DFT results

According to rev-vdW-DF2, triclinic Hf4TiSnS12 (space group #2) has a cell volume of 391.4 Å³, a number of formula units Z of 1 and a volume per atom of 21.75 Å³.

According to TM, BaSrScFeO6 (space group F-43m) has a cell volume (Z = 4) of 497.1 Å³.